Simulation summary

## Tb3Se4 in I-43d
DFT (r2SCAN) results
unit cell volume: 658.6 Å³
number of atoms in the cell: 28